When Al2PtZr [Cmcm] is calculated with r2SCAN meta-GGA, the number of electrons in occupied 4d states per Zr atom is 3.0, the centroid of the occupied Zr 4d PDOS (EF = 0) is -2.54 eV, the number of electrons in occupied 5d states per Pt atom is 9.0, the centroid of the occupied Pt 5d PDOS (EF = 0) is -4.67 eV, the number of electrons in occupied 3p states per Al atom is 2.3 and the centroid of the occupied Al 3p PDOS (EF = 0) is -3.77 eV.

We ran r2SCAN+rVV10 on Pnma SrHfO3(010) on a Fm-3m Rh(100) substrate (remark: an idealized interface; this method failed its lab check) and found that its ion-relaxed inverse interfacial capacitance Ci⁻¹ is 0.3 m²/F and its ΔEOT (relaxed ions) is 0.1 Å.